Crystal; Symmetry; Case; Method; Drude plasma frequency [eV]
PtCu4Zn2; Immm, no. 71; wavelength: 800, thickness: 10; PBEsol, from the optical spectrum; 7.40
MgPtSn; P63mc, no. 186; -; r²SCAN, from the optical spectrum; 6.71
Nb2SnB; P63/mmc, no. 194; -; r²SCAN, from the optical spectrum; 4.68
ZrWTc2; Fm-3m, no. 225; -; r²SCAN, from the optical spectrum; 4.12
MgBiSb2; P4/mmm; -; r²SCAN+rVV10, from the optical spectrum; 9.18
Na8PdBi7Sb2; P4/mmm, no. 123; -; r²SCAN+rVV10, from the optical spectrum; 6.85
SrSnGe; Cmcm, no. 63; -; r²SCAN, from the optical spectrum; 4.86
BaPdP; P-6m2, no. 187; wavelength: 633, thickness: 10; r²SCAN, from the optical spectrum; 4.44
BaSrBi2; Pmma; -; r²SCAN, from the optical spectrum; 3.92
SrSbI; P4/nmm; -; r²SCAN+rVV10, from the optical spectrum; 4.46
YZn5; P6/mmm, no. 191; -; r²SCAN, from the optical spectrum; 5.37
Li15Cu8Si8; F-43m; -; r²SCAN, from the optical spectrum; 6.44
Sc2Ir6P; Fm-3m, no. 225; -; r²SCAN, from the optical spectrum; 3.77
BaSrMg2Rh; Pmmn; -; r²SCAN, from the optical spectrum; 2.84
BaZnSbP; P4/nmm; -; r²SCAN+rVV10, from the optical spectrum; 4.53
KNa4Sb4; Immm, no. 71; -; r²SCAN+rVV10, from the optical spectrum; 5.15
Zr4CoP; P4/mcc, no. 124; -; r²SCAN+rVV10, from the optical spectrum; 2.76
MgCdPb; P4mm, no. 99; -; r²SCAN, from the optical spectrum; 6.56
Sc2Ga5Sn; P4/mmm, no. 123; -; r²SCAN, from the optical spectrum; 6.47
K3SrNiGe; P4/nmm, no. 129; -; r²SCAN, from the optical spectrum; 2.81
HfIr2; P63/mmc, no. 194; wavelength: 450, thickness: 10; PBE, from the optical spectrum; 2.91
OsIrBeB2; P4/nmm; wavelength: 633, thickness: 10; r²SCAN, from the optical spectrum; 5.03
In4Sn; R-3m, no. 166; wavelength: 633, thickness: 10; r²SCAN, from the optical spectrum; 8.93
K2Ag2Cl; P4/mmm, no. 123; -; r²SCAN, from the optical spectrum; 4.73